Calculated properties

* SnO2 (P42/nmc): MACE-MPA-0 (machine-learned potential) volume of the conventional unit cell (Z = 2) 70.59 Å³
* intermetallic TiNbRu2 (P4/mmm): PET-OMat-S (machine-learned potential) unit cell volume (Z = 1) 61.27 Å³
* titanium nickel silicide (Ti3NiSi8) (Pm-3m): LDA volume of the unit cell 189.9 Å³, number of atoms in the cell 12, volume per atom 15.82 Å³
* lanthanum copper titanium sulfide (La2CuTiS5) (Cmc21): r2SCAN unit-cell volume 743.0 Å³, number of formula units Z 4, volume per atom 20.64 Å³
* intermetallic RhCu2Al3 (Fmm2): SevenNet-l3i5 (machine-learned potential) unit cell volume 339.3 Å³, number of formula units Z 4, volume per atom 14.14 Å³
* Ba8Zn15GeO24 (Fmm2): r2SCANh unit cell volume 2573 Å³, number of formula units Z 4, volume per atom 13.40 Å³
* BAlN2 (P3m1): PBEsol unit cell volume 131.1 Å³, number of formula units Z 4, volume per atom 8.194 Å³
* Cd2Hg2S3Se (Pm): r2SCAN unit cell volume 213.0 Å³, number of formula units Z 1, volume per atom 26.63 Å³
* Al2TeSe (P-6m2): PBE+D3(BJ) conventional cell volume (8 atoms) 219.5 Å³, volume per atom 27.43 Å³
* magnesium tin oxide (MgSnO2) (P4mm): LDA unit-cell volume (Z = 1) 67.48 Å³
* hafnium zirconium oxide (HfZr3O8) (I-42m): MACE-MPA-0 (machine-learned potential) cell volume V 279.8 Å³, number of atoms in the cell 24, volume per atom 11.66 Å³
* indium antimonide (InSb): PBE+D3 volume of the conventional unit cell 288.0 Å³, number of formula units Z 4
* intermetallic La3IrGa3Sn2 (P-62m): r2SCAN unit cell volume 223.3 Å³, number of formula units Z 1, volume per atom 24.81 Å³
* Pt2Ti2GeSi3 (Pm): PBEsol unit cell volume 121.2 Å³, number of formula units Z 1
* ThCdNAs (R-3m): SevenNet-0+D3(BJ) (machine-learned potential) unit cell volume (hexagonal axes, Z = 6) 490.4 Å³
* lutetium actinium tungsten oxide (LuAcWO6) (P-31c): r2SCAN conventional cell volume 273.1 Å³, number of atoms in the cell 18
* lanthanum rhodium nickel antimonide (La4RhNi6Sb6) (Im-3m): PBE volume of the unit cell 701.4 Å³, number of atoms in the cell 34
* D022 TaAl3 (I4/mmm): optB88-vdW volume of the conventional unit cell (Z = 2) 127.6 Å³
* YMn6Sn4Ge2 (P6/mmm): r2SCAN cell volume V (Z = 1) 232.7 Å³
* TiCoNi2Al2 (Amm2): r2SCAN conventional cell volume (12 atoms) 148.0 Å³
* CdNbCu4 (F-43m): PET-OMat-S (machine-learned potential) unit-cell volume (24 atoms) 339.4 Å³, volume per atom 14.14 Å³
* Ba(IO3)2·H2O (C2/c): LAK conventional cell volume 730.6 Å³, number of atoms in the cell 48, volume per atom 15.22 Å³
* lithium indium vanadium oxide (Li4InVO6) (Cm): PET-OMat-S (machine-learned potential) unit cell volume 290.0 Å³, number of formula units Z 2
* intermetallic Ir2PtNi (Pmmm): PBEsol conventional cell volume (4 atoms) 53.94 Å³
* intermetallic Pd2AuGa (P4/mbm): r2SCAN unit cell volume (8 atoms) 123.5 Å³
* CdHgTe2 (P-4m2): r2SCAN unit cell volume 141.6 Å³, number of formula units Z 1
* zirconium tin oxide (ZrSn3O8) (I-42m): HSE06 unit-cell volume (Z = 2) 272.9 Å³
* Mg4FeO5 (P-1): r2SCAN+U conventional cell volume 94.90 Å³, number of atoms in the cell 10
* SeI (Aea2): r2SCAN+D3(BJ) cell volume (Z = 8) 557.1 Å³
* CsK3S2 (P-4m2): r2SCAN volume of the unit cell 222.0 Å³, number of atoms in the cell 6
* BiCuP2S6 (R-3): r2SCAN+rVV10 unit-cell volume (hexagonal axes, 60 atoms) 1334 Å³, volume per atom 22.23 Å³
* strontium magnesium hydride (SrMg2H6) (P4/mmm): MACE-MPA-0 (machine-learned potential) cell volume V 117.5 Å³, number of formula units Z 1